Simulation summary

Crystal	Symmetry	Theory	Signed inversion gap at the r2SCAN level (positive if normal, negative if inverted) [eV]
BaMgGe	P4/nmm	r2SCAN with spin-orbit coupling	-0.41